First-principles data

formula & symmetry & system & observed & method & remark & result \\
\hline
GeLi$_2$MgSSe$_3$ & P1 & - & - & GGA-PBEsol & - & hole effective mass m$_h$* harmonically averaged over directions 0.574 m_e; arithmetic mean of the Voigt and Reuss shear moduli 13.47 GPa; Young's modulus (Voigt–Reuss–Hill average) 35.91 GPa; maximum zone-centre phonon frequency ω$_{max}$ of the modelled cell 390.4 cm⁻¹; E$_{mix}$ (ref. Li$_2$MgGeS$_4$ and Li$_2$MgGeSe$_4$, both I$\bar{4}$) 1.764 meV atom⁻¹; ν$_H$ 0.333 \\
bismuth iodate sulfate (Bi(IO$_3$)(SO$_4$)) & P2$_1$/c & - & - & r2SCAN+rVV10 & - & formation energy -1.1 eV/atom \\
BBaRh$_4$ & P6/mmm & - & - & r²SCAN & - & reflectivity at 450 nm 57 %; reflectivity at 550 nm 59 %; reflectivity at 633 nm 62 %; reflectivity at 650 nm 62 % \\
GaHf$_4$P & I422 & - & - & r²SCAN & - & (ρλ)_max (worst transport axis) 29.5 ×10⁻¹⁶ Ω m² \\
InO$_5$Sr$_2$Zn & Cmc2$_1$ & - & - & r²SCAN & - & rate of change of the band gap with pressure 0.5 meV/GPa; calculated band gap volume deformation potential -0.06 eV; calculated volume deformation potential of the minimum direct band gap -0.06 eV; logarithmic volume derivative of the magnetic moment 0.15; bulk modulus 115 GPa \\
indium nitride (11$\bar{2}$0) deposited on boron phosphide (111)B & - & - & - & r2SCAN+rVV10 with HSE06 band edges & - & valence-band edge of the film above that of the substrate -0.54 eV; conduction-band edge of the film above that of the substrate -1.81 eV \\
S$_2$Sc$_2$Te & Immm & (010) surface & - & r2SCAN+rVV10 & - & surface formation energy 0.5 J m⁻² \\
AuInSb2 & Pmm2 & - & - & OFR2 & - & formation energy 0.1 eV/atom \\
CrMoO$_8$Sr$_4$ & C2/m & - & - & r2SCAN+U & - & electric field gradient (EFG) V$_{zz}$ at chromium nuclei 1.86 ×10²¹ V/m²; EFG asymmetry parameter η at the Cr site 0.74; magnitude of the Cr quadrupole coupling constant 6.73 MHz; highest Cr NQR frequency 3.66 MHz; electric field gradient (EFG) V$_{zz}$ at molybdenum nuclei 5.24 ×10²¹ V/m²; EFG asymmetry parameter η at the Mo site 0.70 \\
A15 GeMo$_3$ & Pm$\bar{3}$n & - & formation enthalpy = -21 kJ/mol & r2SCAN+rVV10 & doubtful: it includes the strain energy of another functional's geometry & formation energy -0.2 eV/atom \\
PbS$_2$Sn & R$\bar{3}$m & - & - & r2SCAN+rVV10+SOC & - & V/N 25 A^3/atom \\
BiScO3 & R3m & - & - & r²SCAN & - & energy spacing of the two uppermost valence bands 0.58 eV \\
Ca$_5$Mn$_8$O$_{24}$Sr$_3$ & P4/mmm & - & - & r2SCAN+U shifted to the HSE06 gap & - & n(0) 2.60; ε$_{inf}$ 6.74; index of refraction at 589 nm 2.96; long-wavelength birefringence 0.012; Δn(589 nm) 0.025; absorption threshold for vertical transitions at α = 1 μm⁻¹ 2.44 eV \\
Na₃CoO₃ & P1̄ & - & - & r2SCAN+U & - & modulus of elasticity in shear 28.7 GPa; elastic modulus 73.6 GPa; Poisson's ratio ν 0.28; crystallographic density D$_x$ 3.07 g cm⁻³; bulk modulus 56.3 GPa; universal anisotropic index 0.24 \\
Ga$_4$SSe$_3$Te$_2$ & Cm & - & - & r²SCAN & - & formation energy -0.6 eV/atom \\
Gd$_2$NaSe$_3$ & Immm & temperature: 300 & - & Boltzmann equation in PET-OMat, on a structure that the potential relaxed and DFT didn't & without scattering by electrons or spins; metallic, and in good metals electrons carry most of the heat; the lattice part leaves out scattering by electrons, so may be too high & lattice thermal conductivity κ$_b$ at 300 K from BTE calculations with an ML potential 8.07 W/(m·K); c-axis lattice thermal conductivity at 300 K from the Boltzmann transport equation with a machine-learned potential 4.47 W/(m·K) \\